DFT results

- neodymium iridate [Imm2, orthorhombic]: DFT-r2SCAN unit cell volume (Z = 4) 559.2 Å³
- NbSnPtS6 [P3m1]: r2SCAN+rVV10 unit cell volume (Z = 1) 184.9 Å³
- Sc2GaAlN4 [Cm, monoclinic]: PET-OMAD-S+D3(BJ) (machine-learned potential) conventional cell volume 157.6 Å³, number of formula units Z 2, volume per atom 9.850 Å³
- β-iron(II) molybdate: r2SCAN+U cell volume 661.9 Å³, number of atoms in the cell 48, volume per atom 13.79 Å³
- CuGe2As3 [Imm2, orthorhombic]: DFT-PBEsol conventional cell volume 262.4 Å³, number of atoms in the cell 12, volume per atom 21.86 Å³
- Sc3Zr5 [Cmmm, orthorhombic]: DFT-r2SCAN unit-cell volume (Z = 2) 377.9 Å³
- LiBaB9O15 [R-3c]: DFT (LDA) unit cell volume (hexagonal axes, 156 atoms) 1722 Å³
- SrZrGa2Pb2 [Amm2, orthorhombic]: DFT-PBE unit cell volume (12 atoms) 328.5 Å³, volume per atom 27.37 Å³
- In4PAs3 [Pc]: DFT-PBEsol unit-cell volume 440.3 Å³, number of formula units Z 2
- Cd2Zn3S3Te2 [Cm, monoclinic]: DFT-r2SCAN volume of the conventional unit cell (20 atoms) 500.9 Å³, volume per atom 25.04 Å³
- PtCoAl2 [P4/mmm, tetragonal]: SevenNet-0 (machine-learned potential) unit-cell volume (Z = 1) 52.49 Å³, volume per atom 13.12 Å³
- Sr2H2O [P-3m1]: DFT-HSE06 unit cell volume (5 atoms) 81.75 Å³
- HfTiW2O8 [Cm, monoclinic]: DFT-r2SCAN volume of the conventional unit cell 309.3 Å³, number of atoms in the cell 24, volume per atom 12.89 Å³
- B2 cobalt aluminide [Pm-3m, cubic]: DFT-PBE cell volume V 23.18 Å³, number of atoms in the cell 2
- CsTl4I5 [R-3m, rhombohedral]: DFT-PBE unit-cell volume (hexagonal axes, 30 atoms) 1438 Å³
- Li8Sn11SBr32 [C2/m, monoclinic]: HSEsol unit-cell volume (Z = 2) 3257 Å³
- PrMn3NiC [P6/mmm, hexagonal]: DFT-PBE unit cell volume 163.0 Å³, number of atoms in the cell 12
- GaAlN2 [Pmn21, orthorhombic]: DFT-r2SCAN unit-cell volume 174.5 Å³, number of formula units Z 4
- La2RhPd [Amm2, orthorhombic]: DFT-PBEsol cell volume V 188.0 Å³, number of formula units Z 2, volume per atom 23.50 Å³
- Cd3Zn5S8 [Pm, monoclinic]: PET-OMat-S (machine-learned potential) unit cell volume 357.1 Å³, number of atoms in the cell 16
- LiLuO2 [I41/amd, tetragonal]: PW91 unit cell volume 194.8 Å³, number of formula units Z 4
- Pt5InSi [P4/mmm]: AM05 unit-cell volume (Z = 1) 109.1 Å³
- Hf2NbAl [P4/mmm, tetragonal]: DFT-r2SCAN unit cell volume (4 atoms) 77.84 Å³, volume per atom 19.46 Å³
- Hf4NiB [P4/mcc, tetragonal]: DFT-r2SCAN cell volume V 202.0 Å³, number of formula units Z 2, volume per atom 16.83 Å³
- Cu3P4S3I3 [Pnma, orthorhombic]: r2SCAN+rVV10 unit cell volume 1334 Å³, number of atoms in the cell 52, volume per atom 25.66 Å³
- NaCl-type scandium antimonide: PET-MAD-S 1.6 (machine-learned potential) unit cell volume 204.8 Å³, number of atoms in the cell 8
- hcp titanium: DFT-r2SCAN cell volume 34.60 Å³, number of atoms in the cell 2, volume per atom 17.30 Å³
- BaS3 [Aea2]: PBEsol+D3 cell volume (16 atoms) 424.2 Å³
- scandium oxide [R-3, rhombohedral]: MACE-MPA-0+D3(BJ) (machine-learned potential) unit cell volume (hexagonal axes) 370.3 Å³, number of atoms in the cell 30
- Nb3CrMo4 [P4/mmm, tetragonal]: PET-OMat-S (machine-learned potential) unit cell volume 129.3 Å³, number of atoms in the cell 8
- Ge3Ga2Se6 [R3m, rhombohedral]: DFT (LDA) volume of the unit cell (hexagonal axes, Z = 3) 714.6 Å³
- Pb2CdHgSn4Se8 [P2/m, monoclinic]: PET-OMAD-S (machine-learned potential) cell volume 414.1 Å³, number of formula units Z 1